DFT results

r2SCAN gives Mg3Zn3S5Te (P3m1) a volume of the unit cell of 270.8 Å³ and a number of formula units Z of 1.

r2SCAN+U gives NiVO3 (P-1) a cell volume (10 atoms) of 98.20 Å³.

r2SCAN gives Hf4CuGa3 (Pmm2) a volume of the conventional unit cell (8 atoms) of 145.3 Å³.

PET-OMat-S (machine-learned potential) predicts that ZrTi3Pd2 (Amm2) has a volume of the unit cell of 206.8 Å³ and a number of formula units Z of 2.

r2SCAN predicts that GeP7 (P21/c) has a unit cell volume of 693.4 Å³, a number of atoms in the cell of 32 and a volume per atom of 21.67 Å³.

EAM (force field) predicts that MoAu7 (P-6m2) has a volume of the unit cell (8 atoms) of 137.0 Å³.

r2SCAN+SOC predicts that Mg3Pt2Au (P4/mmm) has a cell volume (Z = 1) of 96.20 Å³.

PET-MAD-S 1.6 (machine-learned potential) predicts that SrCu2Si (P63/mmc) has a unit-cell volume of 157.5 Å³ and a number of atoms in the cell of 8.

PBEsol predicts that Nb7Cu (P4/mmm) has a conventional cell volume of 135.1 Å³ and a number of formula units Z of 1.

PET-OMat-S (machine-learned potential) predicts that AgIn2 (P-3m1) has a unit-cell volume of 70.79 Å³ and a number of atoms in the cell of 3.

PET-OMat-S (machine-learned potential) gives CaSnAs2 (I-42d) a unit-cell volume of 494.7 Å³ and a number of formula units Z of 4.

PBEsol predicts that P2MnFeO6 (R3m) has a unit cell volume (hexagonal axes, Z = 3) of 418.9 Å³.

BLYP predicts that niobium(V) bromide (P-1) (remark: it relaxed far from the starting structure) has a cell volume V (12 atoms) of 1791 Å³ and a volume per atom of 149.2 Å³.

r2SCAN predicts that Rb2LaLuTe4 (P2/m) has a unit cell volume of 311.4 Å³ and a number of formula units Z of 1.

r2SCAN+rVV10 gives C13H12N4O3S (P21/m) a cell volume V of 643.5 Å³ and a number of atoms in the cell of 66.

r2SCAN predicts that LaCu15CdZn8Ge7S32 (P-4) has a volume of the conventional unit cell (64 atoms) of 1226 Å³ and a volume per atom of 19.15 Å³.

r2SCAN+D3(BJ) gives BAsH5Br (Cmc21) a volume of the conventional unit cell of 467.3 Å³ and a number of atoms in the cell of 32.

HSE12 predicts that AuLi (P213) has a volume of the conventional unit cell of 124.0 Å³ and a number of atoms in the cell of 8.

r2SCAN+rVV10 predicts that rock-salt lutetium(III) nitride has a conventional cell volume of 105.3 Å³, a number of atoms in the cell of 8 and a volume per atom of 13.16 Å³.

r2SCAN+rVV10 predicts that Rb3KTl2Br6 (C2/m) has a unit cell volume (24 atoms) of 907.9 Å³.

PET-OMat-S (machine-learned potential) predicts that LiHf2N3 (P-3m1) has a unit cell volume of 69.66 Å³ and a number of atoms in the cell of 6.

r2SCAN+rVV10 predicts that RbNaSe (P4/nmm) has a unit-cell volume (Z = 2) of 182.2 Å³ and a volume per atom of 30.36 Å³.

PET-OMAD-S (machine-learned potential) predicts that Ba4Mg2In2Si3Ge (Fmm2) has a unit cell volume of 1429 Å³ and a number of formula units Z of 4.

r2SCAN gives TiPt3 (Pmmn) a unit cell volume of 121.2 Å³, a number of formula units Z of 2 and a volume per atom of 15.15 Å³.

PBE gives Hf2TiGeSi4 (Pm) a cell volume V (Z = 1) of 135.0 Å³ and a volume per atom of 16.88 Å³.

r2SCAN predicts that rock-salt ZnTe (Fm-3m) has a unit cell volume (Z = 4) of 188.0 Å³.

r2SCAN gives anhydrous calcium sulfate (I-42m) a cell volume of 150.2 Å³, a number of atoms in the cell of 12 and a volume per atom of 12.52 Å³.

r2SCAN gives Zr3Si4Te2 (I4/mmm) a unit cell volume (18 atoms) of 389.0 Å³.

r2SCAN+rVV10 gives Sc7V9O24 (P1) a cell volume of 436.0 Å³, a number of atoms in the cell of 40 and a volume per atom of 10.90 Å³.

r2SCAN gives Rb2ThBr2I4 (C2/m) a volume of the unit cell of 813.0 Å³ and a number of formula units Z of 2.

HSE06 gives SrCaRhAgN (Pmmm) a cell volume of 104.6 Å³, a number of atoms in the cell of 5 and a volume per atom of 20.92 Å³.

vdW-DF-cx gives Ni5AuSn2 (Amm2) a volume of the conventional unit cell of 217.6 Å³ and a number of formula units Z of 2.